First-principles data

Within DFT-r2SCAN, Ru4Li5O12 (space group No. 10) is found to have a volume of the unit cell (21 atoms) of 218.6 Å³.

Cu3KS2 (space group No. 12) was studied in DFT-r2SCAN, where its unit cell volume (24 atoms) equals 426.2 Å³.

Within DFT-PBEsol, SnCuNa2Cl6 (space group No. 146) is found to have a unit cell volume (hexagonal axes) of 704.3 Å³ and a number of atoms in the cell of 30.

PdCsO6Cl (space group No. 149) was studied in MACE-MPA-0+D3(BJ) (machine-learned potential), where its cell volume equals 144.4 Å³, its number of formula units Z equals 1 and its volume per atom equals 16.04 Å³.

ZrTi2Sr3O9 (space group No. 164) was studied in DFT-PBEsol, where its volume of the unit cell (15 atoms) equals 188.3 Å³ and its volume per atom equals 12.55 Å³.

GaCdSbTe (space group No. 160) was studied in DFT-HSE06, where its unit cell volume (hexagonal axes, Z = 3) equals 382.9 Å³.

Within r²SCAN+rVV10, AlAgLa2Te5 (space group No. 36) is found to have a volume of the unit cell of 1093 Å³, a number of atoms in the cell of 36 and a volume per atom of 30.35 Å³.

Ni10CoMn (space group No. 12) was studied in HSEsol, where its unit cell volume equals 260.0 Å³ and its number of formula units Z equals 2.